* Ta4AlC3 [P6_3/mmc]: PBEsol unit cell volume 201.8 Å³, number of atoms in the cell 16
* Hf3RuN4 [Cmmm]: HSE06 (remark: doubtful: the cell's symmetry or starting geometry may have kept it from a lower structure) unit cell volume (16 atoms) 183.0 Å³
* ZrAuPb2 [P4/nmm]: EAM (force field) (remark: doubtful: it relaxed to a cell whose proportions differ from the given one's by over 8%) unit cell volume (Z = 2) 212.8 Å³
* MoAlSi [Fdd2]: optB88-vdW unit cell volume 349.0 Å³, number of formula units Z 8
* Cs2HgSn3Se8 [P2_12_12_1]: LAK unit cell volume 2040 Å³, number of formula units Z 4, volume per atom 36.42 Å³
* Fe2SSe [P-6m2]: PBE unit cell volume 53.34 Å³, number of atoms in the cell 4
* La4Se3S [Pm-3m]: PET-OMat-S (machine-learned potential) unit cell volume (8 atoms) 221.6 Å³, volume per atom 27.71 Å³
* β-CuCNS [R3m]: r2SCAN-L unit cell volume (hexagonal axes, 12 atoms) 204.7 Å³
* MgNi2O4 [Cccm]: r2SCAN+U unit cell volume 278.3 Å³, number of formula units Z 4
* Sn3Si2C3 [Fmm2]: vdW-DF2 unit cell volume (32 atoms) 650.6 Å³, volume per atom 20.33 Å³
* CuZn2FeTe4 [I-42m]: r2SCAN+rVV10 unit cell volume (Z = 2) 434.7 Å³, volume per atom 27.17 Å³
* CaTaS3 [Pnma]: r2SCAN unit cell volume (20 atoms) 397.6 Å³
* HfVAl [P4/nmm]: PET-OMat-S (machine-learned potential) unit cell volume (6 atoms) 104.6 Å³, volume per atom 17.44 Å³
* zinc-blende ZnS: PBE unit cell volume 161.4 Å³, number of formula units Z 4
* HfAl2 [P6/mmm]: OFR2 unit cell volume 51.58 Å³, number of formula units Z 1
* Ag12In3Au [Fmm2]: r2SCAN unit cell volume (64 atoms) 1156 Å³, volume per atom 18.06 Å³
* ScC [C2/m]: r2SCAN unit cell volume (Z = 4) 104.8 Å³
* Co [Fm-3m]: PBEsol unit cell volume (4 atoms) 41.79 Å³, volume per atom 10.45 Å³
* GaAl6NSb6 [Cm]: MACE-MPA-0 (machine-learned potential) unit cell volume (28 atoms) 739.8 Å³, volume per atom 26.42 Å³
* Pt [Fm-3m]: LDA unit cell volume 58.80 Å³, number of atoms in the cell 4, volume per atom 14.70 Å³
* PtPdSi2 [Pmc2_1]: PET-OMat-S (machine-learned potential) unit cell volume (8 atoms) 121.6 Å³, volume per atom 15.21 Å³
* NiFe2AsTe2 [P6_3/mmc]: r2SCAN unit cell volume (12 atoms) 219.1 Å³
* BiMoO4 [Pna21]: HSE06 unit cell volume 330.5 Å³, number of atoms in the cell 24
* W2CrMn [Fm-3m]: SOGGA11 unit cell volume (16 atoms) 223.1 Å³, volume per atom 13.94 Å³